AuAlS2 in P4_2/m
functional: r2SCAN
unit cell volume: 214.1 Å³
number of formula units Z: 2

HfSnS2Se2 in P2/m
functional: r2SCAN+D3(BJ)
unit cell volume (6 atoms): 147.1 Å³